Computed values

formula & space group & method & density of states at the Fermi energy [per eV per atom] \\
\hline
hafnium zinc nitride (Hf2ZnN) & R-3m, no. 166 & r2SCAN & 0.33 \\
Mn3GeC & I4/mcm & r2SCAN & 0.31 \\
lanthanum cobalt silicide (La4CoSi) & P-1, no. 2 & r2SCAN & 0.78 \\
CoPt6Zn intermetallic & P4/mmm, no. 123 & r2SCAN & 0.76 \\
SrCaLa14 intermetallic & P4/mmm, no. 123 & r2SCAN & 0.88 \\
Y7In3N2 & Cmmm & r2SCAN & 0.39 \\
ZrAu3Al2 intermetallic & P6_3/mmc, no. 194 & r2SCAN & 0.44 \\
Cu5Au6Ga & P2/m & r2SCAN & 0.28 \\